DFT results

formula; space group; method; result
S3W; #191; PET-MAD-S 1.6 (machine-learned potential); "unit cell volume 325.1 Å³; number of atoms in the cell 12"
orthorhombic Ruddlesden–Popper La4Ni3O10; #64; rVV10; unit cell volume (Z = 4) 854.8 Å³